Simulation summary

Formula & Space group & System & Method & Average surface stress (f$_{xx}$ + f$_{yy}$)/2 (positive in tension) [N/m] \\
\hline
(100) tetragonal Ba$_{3}$Si$_{4}$ surface & P4$_{2}$/mnm, tetragonal & outermost layer Si, subsurface 3 Si, Ba and 4 Ba & r²SCAN & 0.5 \\
(101) tetragonal Ag$_{3}$Sn surface & I4/mmm, tetragonal & outermost layer a half-occupied layer of Sn, subsurface Ag & r²SCAN & 0.9 \\
(10$\bar{1}$0) trigonal Mg$_{2}$Rh$_{3}$Te surface & P$\bar{3}$m1, trigonal & outermost layer MgRh, subsurface RhTe & r²SCAN & 1.5 \\
(001) triclinic Tl$_{4}$Nb$_{2}$S$_{11}$ surface & P$\bar{1}$, triclinic & outermost layer Tl, subsurface S & r²SCAN+rVV10 & 0.1 \\
(0001) hexagonal ScAl$_{3}$C$_{3}$ surface & P6$_{3}$/mmc, hexagonal & outermost layer a half-occupied layer of Sc, subsurface C & r²SCAN & -1.8 \\
(131) orthorhombic LaNiGa$_{2}$ surface & Cmmm, orthorhombic & outermost layer Ni, subsurface Ga & r²SCAN & 0.5 \\
(011) orthorhombic ordered Mg$_{0.5}$Zn$_{1.5}$Ga surface & Immm, orthorhombic & outermost layer Zn, subsurface Mg & r²SCAN & 0.8 \\
(001) orthorhombic ScAsS surface & Pnma, orthorhombic & outermost layer Sc, subsurface S & r²SCAN & -2.5 \\
Na3NiH5 & Cmcm & (111) surface, ending in Na over Na and 2 H & r²SCAN & 0.4 \\
Mg2Ag2In & C2/c & (010) surface, ending in Mg2Ag2 over In & r²SCAN & 0.8 \\
(001) orthorhombic Sr$_{3}$Se$_{2}$S surface & Immm, orthorhombic & outermost layer a half-occupied layer of SrS, subsurface Sr & r²SCAN+rVV10 & 0.4 \\
(001) tetragonal Ti$_{3}$Si surface & P4$_{2}$/n, tetragonal & outermost layer Ti (out of TiSi), subsurface Si (out of TiSi) and Ti & r²SCAN & 1.0 \\